Computed values

| crystal | symmetry | method | remark | total magnetic moment [μB/formula unit] |
|---|---|---|---|---|
| GaAlPS | P-3m1 | optB86b-vdW | - | 0.00 |
| C14H10CuN6O4 | Cc | r2SCAN+rVV10 | - | 1.00 |
| La8Pb5Sb | I-4 | r2SCAN+rVV10 | - | 0.00 |
| KV3Te3 | P-1 | r²SCAN | - | 0.00 |
| FeCo7 | Cmm2 | LAK | another spin order may be lower | 15.24 |
| MnGa2S2O2 | C2 | M05-2X | not the ground state | 5.00 |
| Zr4CN | C2/m | r²SCAN | the magnetic order is undecided | 1.25 |
| ZnCl2 | R-3m | r²SCAN | - | 0.00 |
| SrCaV4O8 | Imm2 | PBE+U | another spin order may be lower | 7.99 |
| AuGe2 | Pbca | optB86b-vdW | - | 0.00 |
| BaLaFe2O5 | P4/mmm | HSE06 | other calculations of this phase find no net moment | 8.99 |
| Y2Cu2MgS5 | Cmcm | r²SCAN | - | 0.00 |
| CuZn2AlSe4 | I-42m | r2SCAN+rVV10 | - | 0.00 |
| K4NiP2 | R-3m | r²SCAN | not the ground state | 2.00 |
| orthorhombic magnesium tin nitride | - | HSE06 | - | 0.00 |
| BaCuMnTe3 | P21/m | HSE06 | another spin order may be lower | 4.01 |